{"formula": "In2Ag", "sg": "P4/nmm, no. 129", "xc": "HSE06", "remark": "doubtful: it includes the strain energy of another functional's geometry", "formation energy [eV per atom]": 0.01}
{"formula": "Ni2MnLa", "sg": "P2/c, no. 13", "xc": "r2SCAN", "formation energy [eV per atom]": -0.23}
{"formula": "Al3Er2N5", "sg": "Cmc2_1, no. 36", "case": "no spin", "xc": "r2SCAN", "formation energy [eV per atom]": -1.69}
{"formula": "C15 Fe2Y", "xc": "r2SCAN+D4", "formation energy [eV per atom]": 0.04}
{"formula": "Zn2Cd5Te7", "sg": "Imm2", "xc": "r2SCAN", "formation energy [eV per atom]": -0.56}
{"formula": "Pt2PdTe3Se3", "sg": "R3, no. 146", "xc": "vdW-DF3-opt2", "formation energy [eV per atom]": -0.33}
{"formula": "RaOsF6", "sg": "R-3m", "xc": "r2SCAN", "formation energy [eV per atom]": -2.81}
{"formula": "GeVF5", "sg": "C2/c, no. 15", "xc": "r2SCAN+U", "formation energy [eV per atom]": -2.73}
{"formula": "Ga4TeSeS2", "sg": "R3m", "xc": "vdW-DF3-opt2", "formation energy [eV per atom]": -0.54}
{"formula": "Ir6RuCo", "sg": "P4/mmm, no. 123", "xc": "r2SCAN", "formation energy [eV per atom]": -0.02}
{"formula": "MoZrN", "sg": "P31m, no. 157", "xc": "PBEsol", "formation energy [eV per atom]": -0.97}
{"formula": "TiSn2S5Se", "sg": "Cm, no. 8", "xc": "r2SCAN", "remark": "doubtful: it includes the strain energy of another functional's geometry", "formation energy [eV per atom]": -0.77}
{"formula": "LaSbO4", "sg": "P21/c", "xc": "r2SCAN", "formation energy [eV per atom]": -2.58}
{"formula": "Ti5GeSi2", "sg": "I4/mcm", "xc": "r2SCAN", "formation energy [eV per atom]": -0.75}
{"formula": "HfSn2", "sg": "P6422", "xc": "vdW-DF2", "remark": "doubtful: it includes the strain energy of another functional's geometry", "formation energy [eV per atom]": 0.16}
{"formula": "Sn3In3SrBa2H3", "sg": "R3, no. 146", "xc": "SCAN", "remark": "doubtful: it includes the strain energy of another functional's geometry", "formation energy [eV per atom]": -0.57}